According to DFT-r2SCAN, CsMgPdF5 (Imma, orthorhombic) has an electron effective mass m* of 3.40 m_0.
At the DFT-r2SCAN level, CaSi6N8 (Imm2, orthorhombic) shows a mean Bader atomic volume of calcium of 14.9 Å3, a mean Bader atomic volume of silicon of 4.4 Å3 and a mean Bader atomic volume of nitrogen of 16.8 Å3.
At the rVV10 level, ZrSe2I2 (C2/m) shows a volume of 32.9 Å³/atom.
At the DFT-HSE06 level, a N_Te center in CaAcAgTe3 (P2_1/m, monoclinic) (2e site (0.57, 0.25, 0.34)) shows an E(+1/-1) - E_VBM of 0.36 eV and an E_CBM - E(+1/-1) of 1.12 eV.
According to DFT-r2SCAN, CaAu2Al (Pnma) has a net spin moment of 0.00 μ_B/atom.
According to DFT-PBEsol, Ba3MoO6 (C2/m, monoclinic) ((001) in-plane biaxial strain of -0.75%) has a static ε_r of 37.5.
At the DFT-HSE06 level, SrSn2Bi (P4/mmm) shows a bulk modulus K of 43 GPa.
According to r2SCAN shifted to the HSE06 gap, Ag2PdCr2S6 (C2/m, monoclinic) has a calculated absorption onset energy minus bandgap of 0.18 eV, a direct optical absorption onset E_onset at 10 μm⁻¹ of 1.92 eV, an optical absorption coefficient for vertical transitions at a wavelength of 589 nm of 19 per μm and a η_max of an ideal 0.5 μm thick solar cell (direct transitions only) of 24.9 %.
At the r2SCAN+rVV10 level, KEuPSe4 (Pnma) shows a formation energy from the elements of -1.15 eV per atom.
At the PET-OMAD-S+D3(BJ) (machine-learned potential) level, BaSeSO6 (R3, rhombohedral) ((0001) in-plane biaxial strain of +0.8%) shows a strain energy E_s of 0.589 meV/atom and an average in-plane stress (tensile positive) of 0.472 GPa.
According to MACE-MPA-0 (machine-learned potential), CrCo7 (P-6m2, hexagonal) has a volume of 10.8 Å³/atom.
At the DFT-HSE06 level, ZnAl3AsSe4 (P1) shows a calculated minimum direct band gap of 3.293 eV.
At the r2SCAN with HSE06 band edges level, a Ge_As center in Na3AsS3 (P2_13, cubic) shows a number of singly occupied orbitals in the +1 charge state of 0.00, a number of singly occupied orbitals in the 0 charge state of 1 and a number of singly occupied orbitals in the -1 charge state of 0.00.
At the DFT-r2SCAN level, TiFeIr2 (P4/mmm) shows a volume of 13.9 Å³/atom.
According to DFT-r2SCAN, Zr4AlGe7 (I-4m2) has a plasma frequency of 2.69 eV, an rms Fermi velocity ⟨v_F²⟩^(1/2) of 5.44 ×10⁵ m/s, a product of electrical resistivity ρ and carrier mean free path λ of 38.7 ×10⁻¹⁶ Ω m², a minimum unscreened plasma frequency of 1.82 eV, a ħω_p (max) of 3.03 eV and a product of resistivity and electron mean free path along the most favourable axis of 30.7 ×10⁻¹⁶ Ω m².
At the r2SCAN + SOC level, argyrodite Li6O(PO4)Cl shows a valence-band spin-orbit splitting Δ_SO of 0.043 eV, a SOC-induced valence-band spin splitting of 0.00 meV and a spin-orbit-induced spin splitting in the conduction band of 0.00 meV.
According to DFT-r2SCAN, langasite-type Sr3Ga3TaSi2O14 has a single-axis rms displacement u_rms (Sr, 0 K) of 0.041 Å, a single-axis rms displacement u_rms (Ga, 0 K) of 0.037 Å, a single-axis rms displacement u_rms (Ta, 0 K) of 0.029 Å, a single-axis rms displacement u_rms (Si, 0 K) of 0.042 Å and a single-axis rms displacement u_rms (O, 0 K) of 0.059 Å.
According to HSE06 + SOC, AlGeTe3 (P-31m, trigonal) has an intrinsic conductivity per unit relaxation time (σ/τ) at T = 900 K of 0.0018 ×10¹⁸ per Ω m s.
According to DFT-r2SCAN, CdSnGeAsP (P1) has a mean on-site interatomic force constant (IFC) for Cd of 68 N/m, a mean on-site interatomic force constant (IFC) for Sn of 142 N/m, a mean on-site interatomic force constant (IFC) for Ge of 137 N/m, a mean on-site interatomic force constant (IFC) for As of 143 N/m and a mean on-site interatomic force constant (IFC) for P of 140 N/m.
At the DFT-r2SCAN level, Mg2CoIr5B2 (P4/mbm, tetragonal) shows a bulk modulus K of 236 GPa.
At the DFT-HSE06 level, a S_Ga center in amorphous Ga40O60 (at.%) (remark: this method failed its lab check; a learned potential made the glass) shows a standard deviation of the thermodynamic transition level ε(+2/+1) with respect to the VBM, over sites of 0.22 eV and a standard deviation of the thermodynamic transition level ε(+3/+1) with respect to the VBM, over sites of 0.15 eV.
According to PET-MAD-S 1.6+D3(BJ) (machine-learned potential), a free-standing 2D crystal of LaFI2 (bilayer, one layer rotated by 180°, I directly above F) has a bilayer binding energy of 0.232 J/m².
At the DFT-r2SCAN level, ScCoSn2 (Cmcm, orthorhombic) shows a modulus of the Co atomic spin moment with SO coupling of 0.41 Bohr magnetons and a net spin magnetisation including spin-orbit coupling of 0.32 μB per formula unit.
At the GLLB-SC level, GaAlN2 (P3m1, trigonal) (at 12 gigapascals) shows a direction-averaged hole mass m_h (harmonic mean) of 0.839 m_0.